Computed values

* MgScPt (space group Cmcm), -1.5% biaxial strain in the (001) plane: HSE06 computed band gap Eg 0.00 eV
* C16H15NOS (space group Cc): r²SCAN+rVV10 shifted to the HSE06 gap b-axis refractive index at 589 nm 1.77, refractive index at 589 nm in a direction 38° from the a axis 1.81, n(589 nm) at 38° from c 1.88
* Y2Mo4O15 (space group P21/c), (100) surface, ending in half a plane of O over O and MoO, from the bulk band edges: r2SCAN CBM depth below vacuum 4.99 eV
* La₂ScS₃ (space group P3̄m1): r2SCAN absorption cross section per unit volume of a small sphere in water from 400 to 700 nm 46 μm²/μm³, absorption cross section per unit volume of a small sphere in water from 700 to 1350 nm 8.5 μm²/μm³
* Ti₃S₄ (space group C2/m): r2SCAN volume magnetization μ0M 0.12 T, spin polarisation P(EF) 34 %
* Ag₂CuSbO₄ (space group P1̄): r²SCAN+rVV10 net spin moment 0.00 μ_B/atom
* MgTa3C (space group Pm-3m): LDA (remark: without LO-TO splitting) highest-frequency Γ mode without LO–TO splitting 692 cm-1
* CaNb₂O₄(010) (Pbcm)/tungsten diselenide (0001) (P6₃/mmc) heterostructure: r²SCAN+rVV10 with HSE06 band edges VBO (CaNb₂O₄ − WSe₂) 1.18 eV, CBO (CaNb₂O₄ − WSe₂) 1.86 eV
* AlB2-type MgB2 (space group P6/mmm): r2SCAN c-axis resistivity–mean free path product 11.05 10⁻¹⁶ Ω m²
* Rb₂K₂OAt₂ (space group I4/mmm): r²SCAN+rVV10 mean Rb Bader volume 30.3 Å3, mean K Bader volume 21.9 Å3, mean O Bader volume 21.8 Å3, mean At Bader volume 65.9 Å3
* ZnTa₂O₆ (space group C2/m), free carriers (electrons): HSE06+SOC peak τ-scaled power factor σS²/τ at 300 K 37 ×10¹⁰ W/(m K² s), peak τ-scaled power factor σS²/τ at 600 K 53 ×10¹⁰ W/(m K² s), peak τ-scaled power factor σS²/τ at 900 K 55 ×10¹⁰ W/(m K² s)
* AuSn(0001) (P6₃/mmc)/lanthanum aluminate (011̄2) (R3̄c) junction: r²SCAN+rVV10 minimum interfacial distance 2.05 Å
* Ti6CO2 (space group Pnnm): PBEsol+DMFT highest long-lived on-site d-electron moment in the paramagnetic (PM) phase 0.141 Bohr magnetons, maximum instantaneous local moment of a d shell 1.591 Bohr magnetons, quasiparticle mass renormalization 1.199
* ordered In₀.₅Ga₀.₂₅Al₀.₂₅Sb₀.₅As₀.₅ (space group Cm), 2 + 2 superlattice: LAK (remark: doubtful: it includes the strain energy of another functional's geometry) heat of formation -0.34 eV per atom
* NaInBr₄ (space group P2₁2₁2₁): r2SCAN heat of formation -1.26 eV per atom
* TiSiC₂ (space group P6₃mc): LDA computed band gap Eg 0.97 eV
* La₂YCuO₅ (space group P2₁/m): r2SCAN volumetric mass density 5.86 g/cc, cohesive energy 6.51 eV per atom
* SrAsH (space group P21/m), (110) surface, 15.8 Å film: r²SCAN+D3(BJ)+SOC valence band maximum below the vacuum level 3.70 eV
* AgInHfS₄ (space group Imma): r²SCAN+SOC (remark: The undoped crystal's own electrons and holes change the coefficient by 10 μV/K or more up to 10¹⁸ per cm³ at 900 K, and the second set's often at heavier doping and lower temperature too. Those values hang on the gap, and on giving electrons and holes the same relaxation time. r2SCAN usually makes a gap too narrow. HSE06 gives these bands a gap of 1.55 eV) intrinsic Seebeck coefficient at 600 K -325 μV K⁻¹, intrinsic Seebeck coefficient at 900 K -225 μV K⁻¹
* K5Sn2 (space group R-3m): r²SCAN+rVV10 (remark: the magnetic order is undecided) largest atom-resolved magnetic moment 0.07 Bohr magnetons, volume magnetization μ0M 0.03 T, abs((N_↑ − N_↓)/(N_↑ + N_↓)) at EF 4 %
* C₃H₅BrCuN₃S (space group P2₁/c): r²SCAN+rVV10 hole effective mass along a* 41 mₑ
* lutetium diboride/aluminum antimonide (001) metal-semiconductor junction: r²SCAN with HSE06 band edges (remark: this method failed its lab check) Ec − EF at the interface 0.91 eV, EF − Ev at the interface 0.66 eV
* ScPd₂Al₃ (space group P6/mmm): r2SCAN Vzz at the Sc nucleus 2.94 ×10²¹ V/m², EFG asymmetry parameter η at the Sc site 0.00, magnitude of the Sc quadrupole coupling constant 15.7 MHz, maximum scandium nuclear quadrupole resonance (NQR) frequency 3.36 MHz, Vzz at the Pd nucleus -0.21 ×10²¹ V/m², EFG asymmetry parameter η at the Pd site 0.00
* BaSe2 (space group C2/c), S on Se's site, in the growth that favours it most: r²SCAN+rVV10 with HSE06 band edges (remark: further charges may be stable) ΔEf(q = +1) with the Fermi energy at the VBM 0.10 eV, ΔEf(q = 0) with the Fermi energy at the VBM 0.13 eV
* Ta₄VRu₅ (space group P4/mmm): r2SCAN volume per atom 15.3 Å3/atom
* Li₄Pa₃S₈ (space group C2): r2SCAN E_above_hull 60 meV per atom, cohesive energy 4.97 eV per atom, volumetric mass density 4.49 g/cc
* Bi4Si3O12 (space group I-43d): r²SCAN+rVV10 volumetric mass density 6.87 g/cc, energy above the lowest-energy combination of other phases -18 meV per atom, cohesive energy 5.32 eV per atom [lab value: density 6.6 g/cm³ (eulytite)]
* MgS₂ (space group R3̄m), (112̄0) face, 9.8 Å film: LDA computed band gap Eg 0.80 eV
* SiAs4Se8 (space group F-43m), self-trapped hole: r²SCAN+rVV10 (remark: no self-trapped carrier was found) polaron self-trapping energy 0.00 eV
* ZnWF₆ (space group R3̄): r²SCAN+U Vzz at the F nucleus 11.1 ×10²¹ V/m², EFG asymmetry parameter η at the F site 0.14
* Hf₃Zr₂In₂ (space group C2/m): r2SCAN D(EF) 0.75 per eV per atom
* Hf₄TaN₄ (space group I4/m): r2SCAN density of states at the Fermi energy including spin-orbit interaction 0.27 per eV per atom, atomisation energy per atom including spin-orbit effects 7.27 eV per atom